* monoclinic HoTaO<sub>4</sub> (#15), Ta-on-Ho antisite, in the growth limit that most favours this defect: r2SCAN with HSE06 band edges (remark: further charges may be stable) ΔE<sub>f</sub>(q = +2) with the Fermi energy at the VBM -6.87 eV, ΔE<sub>f</sub>(q = +1) with the Fermi energy at the VBM -2.90 eV, ΔE<sub>f</sub>(q = 0) with the Fermi energy at the VBM 2.01 eV, ΔE<sub>f</sub>(q = -1) with the Fermi energy at the VBM 7.18 eV, ΔE<sub>f</sub>(q = -3) with the Fermi energy at the VBM 18.51 eV, ΔE<sub>f</sub>(q = -4) with the Fermi energy at the VBM 23.76 eV
* monoclinic LaCuTeSe (#14), neutral vacancy on the Cu sublattice, Cu-rich: r2SCAN+rVV10 energy of formation 0.22 eV
* Ti<sub>5</sub>Si<sub>3</sub>(0001) with a Pd(111) overlayer: r2SCAN+rVV10 work of separation W<sub>sep</sub> 5.04 J/m2, shortest interatomic distance across the interface 2.40 Å, ΔΦ (Pd relative to Ti<sub>5</sub>Si<sub>3</sub>) 2.02 eV
* MoNiGe (P-6m2): SevenNet-0 (machine-learned potential) (remark: without LO-TO splitting) highest phonon wavenumber at q = 0 (without LO–TO splitting) 234 cm-1
* CrPrTeO6 (P-31c): r2SCAN+U shifted to the HSE06 gap (remark: 4f levels left out) direct absorption onset at α = 1 μm⁻¹ 4.74 eV, theoretical absorption onset relative to the band gap 0.30 eV, direct absorption onset at α = 10 μm⁻¹ 6.22 eV, α at 589 nm (direct transitions only) 0.00 per μm, ideal PCE at 0.5 μm absorber thickness (direct transitions only) 0.0 %
* zinc-blende CdS: DFT-r2SCAN (remark: signs depend on the cell's orientation) d<sub>14</sub> (SHG) 16.4 pm/V
* PtSiSb (Pbca), As on Sb's site, in the growth that favours it most: r2SCAN with HSE06 band edges ΔE<sub>f</sub>(q = 0) with the Fermi energy at the VBM 0.22 eV
* trigonal YHfONSe (#164), temperature: 300: Boltzmann equation in PET-MAD, on a structure that the potential relaxed and DFT didn't κ<sub>C</sub>/(κ<sub>P</sub> + κ<sub>C</sub>) at 300 K (phonon BTE, ML potential) 1.75 %, 4ph share of the total scattering rate of heat-carrying phonons at 300 K (phonon BTE with an ML potential) 5.3 %, MLIP-BTE mean free path Λ<sub>50</sub> at 50% thermal conductivity accumulation at 300 K 23.1 nm, lattice thermal conductivity along the a axis at 300 K from the Boltzmann transport equation with a machine learning interatomic potential 11.13 W/mK, bb component of the lattice thermal conductivity tensor at 300 K (BTE with MLIP force constants) 11.13 W/mK, lattice thermal conductivity along [001] at 300 K obtained by solving the BTE with MLIP force constants 3.84 W/mK